First-principles data

At the r2SCAN+rVV10 level, a disordered solid solution of Cd$_x$Sn$_{1-x}$Se (x = 0.625) (P6$_3$mc) (remark: The cell didn't keep the structure that is given, since its atoms moved up to 2.0 Å from their sites and it was strained by 6%, so its values are those of a distorted form) shows an avg. interatomic distance for bonded Cd–Se pairs of 2.67 Å and an avg. interatomic distance for bonded Sn–Se pairs of 2.92 Å.
According to r²SCAN, a disordered solid solution of W$_{1-x}$Au$_x$ (x = 0.75) (Im$\bar{3}$m) (remark: The cell didn't keep the structure that is given, since its atoms lie 0.45 Å (rms) from their sites and it was strained by 13%, so its values are those of a distorted form) has an average interatomic distance between bonded W atoms of 2.75 Å, an avg. interatomic distance for bonded W–Au pairs of 2.91 Å and an average interatomic distance between bonded Au atoms of 2.91 Å.
At the r²SCAN level, a disordered solid solution of In$_x$Bi$_{1-x}$N (x = 0.867) (P6$_3$mc) (remark: The cell didn't keep the structure that is given, since its atoms moved up to 1.4 Å from their sites, so its values are those of a distorted form) shows an avg. interatomic distance for bonded In–N pairs of 2.17 Å and an avg. interatomic distance for bonded Bi–N pairs of 2.37 Å.
According to r2SCAN+rVV10, a disordered solid solution of Zn$_x$Ge$_{1-x}$Te (x = 0.629) (F$\bar{4}$3m) (remark: The cell didn't keep the structure that is given, since its atoms moved up to 1.1 Å from their sites and it was strained by 12%, so its values are those of a distorted form) has an avg. interatomic distance for bonded Zn–Te pairs of 2.65 Å and an avg. interatomic distance for bonded Ge–Te pairs of 2.89 Å.